Computed values

MgAl2SiN4 (Pc), (010) surface by r2SCAN (remark: on (010), C nearest to Al, H to N) -> DFT-r2SCAN reaction barrier for CH4 dissociation from the adsorbed molecular precursor 0.55 eV, activation barrier E_a for dissociative adsorption of CH4(g) calculated with the r2SCAN functional 0.32 eV, E_TS(CH4 dissociation, r²SCAN) 0.32 eV